lanthanum iridium gold germanide (La₂IrAu₃Ge₄) [No. 99] by r2SCAN meta-GGA -> electron phonon coupling lambda 0.47, three lowest branches share of lambda 22 %, superconducting temperature 0.51 K, superconducting temperature anisotropic 0.52 K, superconducting temperature by McMillan's formula 0.61 K, superconducting temperature by Allen and Dynes formula 0.62 K
Sc-Sn compound Sc₂Sn [No. 63] by r2SCAN meta-GGA -> states at Fermi level with spin-orbit coupling 0.68 per eV per atom
KLi₂SbI₆ [No. 148] by r2SCAN+rVV10 -> energy above hull 26 meV/atom, cohesive energy 2.58 eV/atom, density 3.99 g/cm³, formation energy with spin-orbit coupling -0.996 eV/atom
scandium thallium indium selenide (Sc₂TlInSe₄) [No. 10] by r2SCAN meta-GGA -> lattice constant a 6.829 Å, lattice constant b 3.942 Å, lattice constant c 8.011 Å, density 5.822 g/cm³, mean distance to the nearest neighbour 2.859 Å, β of the conventional cell 106.5 °
Mg-V-Ru compound MgV₅Ru₆, slab cut parallel to the (001) plane, thickness ≈ 13 Å, indexed as {110} in the underlying cubic cell by rev-vdW-DF2 -> density of states within about 0.2 eV of the Fermi level 0.943 states/eV per atom
Cs₂Al₂Si₃O₁₀ [No. 43] by r2SCAN meta-GGA -> energy above hull 13 meV/atom, cohesive energy 6.04 eV/atom, density 3.35 g/cm³
Pt2Ni3CuAl6 [Cm], Ga substituting for Pt (next to 8 Al, 1 Cu, 4 Ni and 1 Pt), 1 in 6 by HSE06 hybrid DFT -> density of states within about 0.4 eV of the Fermi level 0.197 states/eV per atom
strontium vanadate fluoride [No. 176] by HSE06 hybrid DFT -> theoretical band gap 5.66 eV